Computed values

1. iron vanadium oxide (FeVO3) (space group P21/c, monoclinic): HSE06 calculated band gap 1.96 eV
2. cubic Mo(111) on orthorhombic Sr3As4(010): r2SCAN+rVV10 (remark: this method failed a lab check: work of separation) work of separation 2.47 J/m²
3. CsNiF3 (space group Pm-3m): HSE06 (remark: not the ground state) formation energy -2.57 eV/atom
4. CuCrZrS4 (space group P2): r2SCAN electron mass (along b) 0.98 m_e, electron mass (at 9° from c) 1.3 m_e, electron mass (at 9° from the normal to the bc plane) 2.4 m_e
5. δ-Ni2Si (210), top layer NiSi, then Ni: r2SCAN outer atoms move out from slab middle (Ni) -0.14 Å, outer atoms move out from slab middle (Si) 0.03 Å
6. Li3MnV(P2O7)2 (space group P1): r2SCAN+U other spins edge below the valence band top 1.59 eV, other spins edge above the conduction band bottom 1.28 eV
7. Co2NiCu (space group R3m): r2SCAN log moment slope with log volume 0.57, hydrostatic bulk modulus 202 GPa
8. MgB12C2 (space group C2/c): r2SCAN electrons per atom (filled shells, B 2p) 2.4, electrons per atom (filled shells, C 2p) 3.4, band centre from the valence band top (filled shells, C 2p) -3.62 eV
9. Mg2O4Si (space group Cmc21, orthorhombic), cobalt substitutional on magnesium (6-fold site), 5% Co substitution: PBEsol (remark: doubtful) calculated widest gap near the Fermi level 1.460 eV; vs observed: undoped Mg2O4Si (forsterite, Pnma): band gap = 8.4 eV (single crystal)
10. Ti8Ir2AgAu (space group I4/mmm): r2SCAN formation energy -0.51 eV/atom
11. NaGe3SbTe5 (space group R3m): r2SCAN+rVV10 electrons per atom (filled shells, Te 5s) 1.8, band centre from the valence band top (filled shells, Te 5s) -11.15 eV, electrons per atom (filled shells, Te 5p) 4.3, band centre from the valence band top (filled shells, Te 5p) -2.63 eV
12. lithium magnesium aluminum selenide (LiMgAlSe3) (space group Cm, monoclinic), (111) slab: r2SCAN surface energy 0.53 J/m2
13. ScMg4Hf (space group P4/mmm): r2SCAN bulk modulus 53 GPa
14. orthorhombic CuTe(001) on cubic ScPt(110), coincidence cell 4: r2SCAN+rVV10 work of separation 1.15 J/m², shortest distance across 2.83 Å, contact potential 0.980 eV
15. lanthanum aluminum oxide (La2AlO2) (space group I4/mmm, tetragonal): MACE-MPA-0 (machine-learned potential) lowest optical phonon at the zone centre (negative if imaginary) 48.62 cm⁻¹
16. Ac3Ba2N3O2 (space group I4/mmm, tetragonal), nonmagnetic calculation: r2SCAN+rVV10 formation energy -1.94 eV/atom
17. niobium nickel phosphide (NbNiP2) (space group Pnma, orthorhombic): r2SCAN reflectance (450 nm) 45 %, reflectance (550 nm) 48 %, reflectance (633 nm) 49 %, reflectance (650 nm) 49 %
18. LaCu3P2 (space group C2/m): r2SCAN nearest neighbours (Cu–P) 2.29 Å, nearest neighbours (La–P) 3.01 Å
19. 1:2 ordered perovskite Ba3CoO9Ta2: r2SCAN+U hole mass (in the ab plane) 4.6 m_e, hole mass (along c) 27 m_e
20. sodium bismuth selenide (Na2Bi8Se13) (space group C2/m, monoclinic): r2SCAN+rVV10 energy above hull 18 meV/atom, cohesive energy 3.08 eV/atom, density 6.90 g/cm³, formation energy with spin-orbit coupling -0.474 eV/atom
21. a-Hf0.5Mg0.5OxNy (N/(N+O) = 0.45): r2SCAN+rVV10 (remark: a learned potential made the glass) density 7.024 g/cm³, Young's modulus 136.583 GPa, mean coordination of the cations 5.007, mean bond length 2.096 Å, formation energy -2.410 eV/atom
22. LiPd5Tl2 (space group I4/mmm): r2SCAN mean Bader charge (Li) 0.87 e, mean Bader charge (Pd) -0.29 e, mean Bader charge (Tl) 0.29 e
23. In-Sn compound InSn4 (space group Immm, orthorhombic): r2SCAN plasma frequency 9.42 eV, rms Fermi velocity 13.9 ×10⁵ m/s, resistivity times mean free path 8.02 ×10⁻¹⁶ Ω m², lowest plasma frequency 8.55 eV, highest plasma frequency 10.10 eV, resistivity times mean free path along best axis 7.15 ×10⁻¹⁶ Ω m²
24. RbH2ICl8 (space group P-1): r2SCAN+rVV10 band centre from the valence band top (filled shells, Cl 3p) -1.62 eV